Calculated properties

* monoclinic Sb₃GaS₄Te₂ (#8): r2SCAN+D3(BJ) volume of the conventional unit cell 530.6 Å³, number of atoms in the cell 20
* monoclinic CoNiMgCuSe₄ (#11): r2SCAN+rVV10 volume of the conventional unit cell 564.8 Å³, number of atoms in the cell 32
* Rh3PtIn2Sb2 (Pm): r2SCAN+rVV10 volume of the conventional unit cell 149.8 Å³, number of formula units Z 1
* orthorhombic RuPbO₃ (#74): r²SCAN volume of the conventional unit cell (20 atoms) 247.4 Å³, volume per atom 12.37 Å³
* cubic Si₃As₄ (#227): PET-MAD-S 1.6 (machine-learned potential) volume of the conventional unit cell 1110 Å³, number of formula units Z 8, volume per atom 19.82 Å³
* Cs2AcLaSeS3 (Pm): r²SCAN volume of the conventional unit cell 280.0 Å³, number of atoms in the cell 8
* triclinic CuY₂S₂Te₂O₁₄ (#2): r²SCAN volume of the conventional unit cell (Z = 1) 278.9 Å³, volume per atom 13.28 Å³
* CaPtSi (P21/c): r²SCAN volume of the conventional unit cell 238.6 Å³, number of atoms in the cell 12
* orthorhombic Pd₂CaSrP₂ (#25): r²SCAN volume of the conventional unit cell 125.9 Å³, number of formula units Z 1
* spinel Al₂CdO₄ (#227): r²SCAN volume of the conventional unit cell (Z = 8) 587.4 Å³
* ErSi2 (P6/mmm): vdW-DF-cx volume of the conventional unit cell 54.81 Å³, number of formula units Z 1
* hexagonal Be₂Pt₃La (#191): PBEsol volume of the conventional unit cell 91.86 Å³, number of atoms in the cell 6
* L11 CuNi: PBEsol volume of the conventional unit cell (hexagonal axes, 6 atoms) 64.45 Å³
* monoclinic Ca₄GeSe₅ (#11): r²SCAN volume of the conventional unit cell (20 atoms) 513.6 Å³
* tetragonal Pd₂LaP₂ (#139): PBE volume of the conventional unit cell 178.0 Å³, number of formula units Z 2, volume per atom 17.80 Å³
* orthorhombic Nb₂ZrCaB₈ (#71): PBEsol volume of the conventional unit cell (Z = 2) 235.1 Å³